{"compound": "IrBiSb", "space_group": "#14", "method": "DFT-r2SCAN", "absolute value of the nuclear quadrupole coupling constant of antimony [MHz]": 267, "Sb NQR frequency ν_NQR (highest line) [MHz]": 78.9}
{"compound": "NdCoH₆", "space_group": "#166", "method": "DFT-r2SCAN", "absolute value of the nuclear quadrupole coupling constant of hydrogen [MHz]": 0.075, "H NQR frequency ν_NQR (highest line) [MHz]": 0.063}
{"compound": "Ac3MnGa2O9", "space_group": "C2/m", "method": "r²SCAN+U", "absolute value of the nuclear quadrupole coupling constant of gallium [MHz]": 11.4, "Ga NQR frequency ν_NQR (highest line) [MHz]": 5.68}
{"compound": "Na₃Sr(BO₃)₂", "space_group": "#164", "method": "DFT-r2SCAN", "absolute value of the nuclear quadrupole coupling constant of boron [MHz]": 2.68, "B NQR frequency ν_NQR (highest line) [MHz]": 1.34, "EFG Vzz (O) [×10²¹ V/m²]": -1.84, "ηQ(O)": 0.63, "absolute value of the nuclear quadrupole coupling constant of oxygen [MHz]": 1.14, "O NQR frequency ν_NQR (highest line) [MHz]": 0.320}
{"compound": "ScTiCu₄GaAl", "space_group": "#123", "method": "DFT-r2SCAN", "absolute value of the nuclear quadrupole coupling constant of aluminum [MHz]": 0.258, "Al NQR frequency ν_NQR (highest line) [MHz]": 0.077}
{"compound": "Cs₃ICl₂", "space_group": "#164", "method": "r²SCAN+rVV10", "absolute value of the nuclear quadrupole coupling constant of chlorine [MHz]": 0.640, "Cl NQR frequency ν_NQR (highest line) [MHz]": 0.320}
{"compound": "La₂CrGa₆", "space_group": "#225", "method": "DFT-r2SCAN", "absolute value of the nuclear quadrupole coupling constant of chromium [MHz]": 1.93, "Cr NQR frequency ν_NQR (highest line) [MHz]": 0.964, "EFG Vzz (Ga) [×10²¹ V/m²]": -1.67, "ηQ(Ga)": 0.03, "absolute value of the nuclear quadrupole coupling constant of gallium [MHz]": 6.89, "Ga NQR frequency ν_NQR (highest line) [MHz]": 3.44}
{"compound": "CuCrZrS₄", "space_group": "#10", "method": "DFT-r2SCAN", "absolute value of the nuclear quadrupole coupling constant of zirconium [MHz]": 10.1, "Zr NQR frequency ν_NQR (highest line) [MHz]": 3.00}
{"compound": "K₂UOSe₃", "space_group": "#71", "method": "r²SCAN+rVV10", "absolute value of the nuclear quadrupole coupling constant of oxygen [MHz]": 1.10, "O NQR frequency ν_NQR (highest line) [MHz]": 0.292}
{"compound": "Zr3RuCu2", "space_group": "P-3m1", "method": "DFT-r2SCAN", "absolute value of the nuclear quadrupole coupling constant of copper [MHz]": 0.523, "Cu NQR frequency ν_NQR (highest line) [MHz]": 0.262}
{"compound": "SrPdAl₄", "space_group": "#51", "method": "DFT-r2SCAN", "absolute value of the nuclear quadrupole coupling constant of palladium [MHz]": 61.6, "Pd NQR frequency ν_NQR (highest line) [MHz]": 17.7}
{"compound": "BaSb₂Se₄", "space_group": "#63", "method": "r²SCAN+rVV10", "absolute value of the nuclear quadrupole coupling constant of antimony [MHz]": 70.2, "Sb NQR frequency ν_NQR (highest line) [MHz]": 20.6}
{"compound": "SrCu₂SeS", "space_group": "#63", "method": "DFT-r2SCAN", "absolute value of the nuclear quadrupole coupling constant of sulfur [MHz]": 14.8, "S NQR frequency ν_NQR (highest line) [MHz]": 7.43}
{"compound": "CaTiTeO₆", "space_group": "#149", "method": "DFT-r2SCAN", "absolute value of the nuclear quadrupole coupling constant of oxygen [MHz]": 5.66, "O NQR frequency ν_NQR (highest line) [MHz]": 1.67}
{"compound": "BiCuPdSe₃", "space_group": "#19", "method": "DFT-r2SCAN", "absolute value of the nuclear quadrupole coupling constant of copper [MHz]": 13.1, "Cu NQR frequency ν_NQR (highest line) [MHz]": 6.71}
{"compound": "ScNiAl₂", "space_group": "#63", "method": "DFT-r2SCAN", "absolute value of the nuclear quadrupole coupling constant of nickel [MHz]": 9.80, "Ni NQR frequency ν_NQR (highest line) [MHz]": 5.00, "EFG Vzz (Al) [×10²¹ V/m²]": 1.75, "ηQ(Al)": 0.13, "absolute value of the nuclear quadrupole coupling constant of aluminum [MHz]": 6.19, "Al NQR frequency ν_NQR (highest line) [MHz]": 1.85}
{"compound": "HfZrRh", "space_group": "#123", "method": "DFT-r2SCAN", "absolute value of the nuclear quadrupole coupling constant of zirconium [MHz]": 12.0, "Zr NQR frequency ν_NQR (highest line) [MHz]": 3.61}
{"compound": "ScTa₂Co₉", "space_group": "#166", "method": "DFT-r2SCAN", "absolute value of the nuclear quadrupole coupling constant of tantalum [MHz]": 1294, "Ta NQR frequency ν_NQR (highest line) [MHz]": 277}
{"compound": "InGaUCl₆", "space_group": "#163", "method": "r²SCAN+U", "absolute value of the nuclear quadrupole coupling constant of gallium [MHz]": 3.13, "Ga NQR frequency ν_NQR (highest line) [MHz]": 1.56, "EFG Vzz (Cl) [×10²¹ V/m²]": -4.05, "ηQ(Cl)": 0.71, "absolute value of the nuclear quadrupole coupling constant of chlorine [MHz]": 8.01, "Cl NQR frequency ν_NQR (highest line) [MHz]": 4.33}
{"compound": "Hf3Ir2PdAl3", "space_group": "P-62m", "method": "DFT-r2SCAN", "absolute value of the nuclear quadrupole coupling constant of palladium [MHz]": 149, "Pd NQR frequency ν_NQR (highest line) [MHz]": 44.7, "EFG Vzz (Al) [×10²¹ V/m²]": 1.40, "ηQ(Al)": 0.36, "absolute value of the nuclear quadrupole coupling constant of aluminum [MHz]": 4.96, "Al NQR frequency ν_NQR (highest line) [MHz]": 1.45}
{"compound": "Ca₂NpVO₆", "space_group": "#14", "method": "r²SCAN+U", "absolute value of the nuclear quadrupole coupling constant of vanadium [MHz]": 8.48, "V NQR frequency ν_NQR (highest line) [MHz]": 1.80}
{"compound": "Ti₂MoGe₂", "space_group": "#127", "method": "DFT-r2SCAN", "absolute value of the nuclear quadrupole coupling constant of molybdenum [MHz]": 0.707, "Mo NQR frequency ν_NQR (highest line) [MHz]": 0.212, "EFG Vzz (Ge) [×10²¹ V/m²]": 6.66, "ηQ(Ge)": 0.75, "absolute value of the nuclear quadrupole coupling constant of germanium [MHz]": 31.6, "Ge NQR frequency ν_NQR (highest line) [MHz]": 5.02}
{"compound": "TaVWMo3", "space_group": "P21/m", "method": "DFT-r2SCAN", "absolute value of the nuclear quadrupole coupling constant of vanadium [MHz]": 0.729, "V NQR frequency ν_NQR (highest line) [MHz]": 0.151, "EFG Vzz (W) [×10²¹ V/m²]": 2.05, "ηQ(W)": 0.36}
{"compound": "Ba₂PdAg₃Sb₄", "space_group": "#115", "method": "r²SCAN+rVV10", "absolute value of the nuclear quadrupole coupling constant of palladium [MHz]": 10.6, "Pd NQR frequency ν_NQR (highest line) [MHz]": 3.18}
{"compound": "Gd₃OsAl₃Ge₂", "space_group": "#189", "method": "DFT-r2SCAN", "absolute value of the nuclear quadrupole coupling constant of aluminum [MHz]": 13.1, "Al NQR frequency ν_NQR (highest line) [MHz]": 3.85, "EFG Vzz (Ge) [×10²¹ V/m²]": -8.85, "ηQ(Ge)": 0.00, "absolute value of the nuclear quadrupole coupling constant of germanium [MHz]": 41.9, "Ge NQR frequency ν_NQR (highest line) [MHz]": 6.99}
{"compound": "Ti₂NiPdCu₂Al₂", "space_group": "#115", "method": "DFT-r2SCAN", "absolute value of the nuclear quadrupole coupling constant of nickel [MHz]": 0.932, "Ni NQR frequency ν_NQR (highest line) [MHz]": 0.466, "EFG Vzz (Pd) [×10²¹ V/m²]": -0.32, "ηQ(Pd)": 0.00, "absolute value of the nuclear quadrupole coupling constant of palladium [MHz]": 5.10, "Pd NQR frequency ν_NQR (highest line) [MHz]": 1.53}
{"compound": "KBiCuBr₅", "space_group": "#15", "method": "r²SCAN+rVV10", "absolute value of the nuclear quadrupole coupling constant of bismuth [MHz]": 177, "Bi NQR frequency ν_NQR (highest line) [MHz]": 29.4, "EFG Vzz (Cu) [×10²¹ V/m²]": 0.72, "ηQ(Cu)": 0.73, "absolute value of the nuclear quadrupole coupling constant of copper [MHz]": 3.84, "Cu NQR frequency ν_NQR (highest line) [MHz]": 2.09}
{"compound": "Sc₃RuRh₂Al₃", "space_group": "#189", "method": "DFT-r2SCAN", "absolute value of the nuclear quadrupole coupling constant of aluminum [MHz]": 5.17, "Al NQR frequency ν_NQR (highest line) [MHz]": 1.46}
{"compound": "Sr4CaMn2O6S2", "space_group": "P-4m2", "method": "DFT-r2SCAN", "absolute value of the nuclear quadrupole coupling constant of manganese [MHz]": 26.2, "Mn NQR frequency ν_NQR (highest line) [MHz]": 7.85, "EFG Vzz (S) [×10²¹ V/m²]": 1.92, "ηQ(S)": 0.15, "absolute value of the nuclear quadrupole coupling constant of sulfur [MHz]": 3.22, "S NQR frequency ν_NQR (highest line) [MHz]": 1.62}
{"compound": "MnGeO4", "space_group": "Cmmm", "method": "r²SCAN+U", "absolute value of the nuclear quadrupole coupling constant of germanium [MHz]": 16.5, "Ge NQR frequency ν_NQR (highest line) [MHz]": 2.68}
{"compound": "In₂Cr₂TiS₆", "space_group": "#12", "method": "DFT-r2SCAN", "absolute value of the nuclear quadrupole coupling constant of chromium [MHz]": 2.54, "Cr NQR frequency ν_NQR (highest line) [MHz]": 1.38, "EFG Vzz (Ti) [×10²¹ V/m²]": -0.99, "ηQ(Ti)": 0.63, "absolute value of the nuclear quadrupole coupling constant of titanium [MHz]": 5.90, "Ti NQR frequency ν_NQR (highest line) [MHz]": 1.21}
{"compound": "NaSr₂ReO₆", "space_group": "#14", "method": "DFT-r2SCAN", "absolute value of the nuclear quadrupole coupling constant of strontium [MHz]": 29.7, "Sr NQR frequency ν_NQR (highest line) [MHz]": 4.92, "EFG Vzz (Re) [×10²¹ V/m²]": -2.78, "ηQ(Re)": 0.22, "absolute value of the nuclear quadrupole coupling constant of rhenium [MHz]": 130, "Re NQR frequency ν_NQR (highest line) [MHz]": 38.8}